Calculated properties

| crystal | space group | case | observed | theory | remark | result |
|---|---|---|---|---|---|---|
| In11Sb3O24 | P1 | - | - | DFT-r2SCAN | - | mean Bader charge (In) 2.00 e; mean Bader charge (Sb) 3.04 e; mean Bader charge (O) -1.30 e |
| Ba3Au on amorphous ZrO2 | - | - | - | DFT-r2SCAN | a learned potential made the glass | work function of the parted electrode 2.38 eV |
| VF4 | Cmmm | - | - | r2SCAN+U+rVV10 | - | effective density of valence states at 300 K 1.9e+21 per cm³; distance to the next valence band of its spin 1.97 eV; distance to the valence top of the other spin 1.94 eV |
| rhombohedral arsenic telluride | - | - | As2Te3 (amorphous): optical gap = 0.83 eV (298 K, from (αħω)^1/2 extrapolation) | HSE06+D3 | - | theoretical band gap 0.40 eV |
| Ti8BC7 | #212 | treated as non-magnetic | - | DFT-r2SCAN | - | volume 10.3 Å³ per atom |
| Mg3Ag2Ga | #123 | - | - | DFT-r2SCAN | - | nearest neighbours (Mg–Ag) 2.87 Å; nearest neighbours (Mg–Ga) 2.88 Å |
| Tl2PbHfS4 | C2/c | - | - | r2SCAN+rVV10 | - | electrons per atom (filled shells, Tl 6s) 1.9; band centre from the valence band top (filled shells, Tl 6s) -4.67 eV; electrons per atom (filled shells, Tl 6p) 0.9; electrons per atom (filled shells, Pb 6s) 1.9; band centre from the valence band top (filled shells, Pb 6s) -7.09 eV; electrons per atom (filled shells, Pb 6p) 1.5 |
| Sr4Pd3In | #25 | - | - | DFT-r2SCAN | - | unscreened plasma energy of free electrons 2.91 eV; least unscreened plasma energy over polarisations 1.92 eV; lowest plasmon 6.61 eV; plasmonic quality −ε1/ε2 at 633 nm 0.29; sunlight absorbed by an opaque piece 45 %; daylight through a 10 nm film 41 % |
| Ba4PbO5 | #79 | - | - | DFT-r2SCAN | - | electron mass (in the ab plane) 0.89 m_e; electron mass (along c) 0.52 m_e |
| Cs3RbCd2F9 | P-3m1 | - | - | DFT-r2SCAN | - | nearest neighbours (Cd–F) 2.14 Å; nearest neighbours (Rb–F) 2.61 Å; nearest neighbours (Cs–F) 3.18 Å |
| VPtS2Se2 | #156 | - | - | r2SCAN+D3(BJ) | doubtful | lowest optical phonon at the zone centre (negative if imaginary) -127.9 cm⁻¹ |
| CsCa(N3)3·H2O | #2 | - | - | r2SCAN shifted to the HSE06 gap | - | refractive index at long wavelengths 1.76; electronic permittivity 3.09; refractive index at 589 nm 1.80; birefringence at long wavelengths 0.626; birefringence at 589 nm 0.685; Abbe number 27 |